Cs2RuH8 [C2/c], reaction: emptying_H2 by the RPA on a reaction (on r²SCAN's orbitals) -> mean energy to give off all its H2 by the RPA 0.48 eV per molecule